{"compound": "AuGaO2", "space_group": "R-3m, no. 166", "method": "r2SCAN meta-GGA", "remark": "without LO-TO splitting", "highest zone-center phonon frequency [cm-1]": 679}
{"compound": "β-KFeSiO4", "method": "r²SCAN+U", "energy above hull [meV/atom]": 0.0, "density [g/cm³]": 2.89}